Computed values

compound & symmetry & method & unit-cell volume (hexagonal axes, Z = 3) [Å³] & volume per atom [Å³] \\
\hline
HgMg$_{2}$S$_{2}$Se & #160 & optB88-vdW & 453.6 & 25.20 \\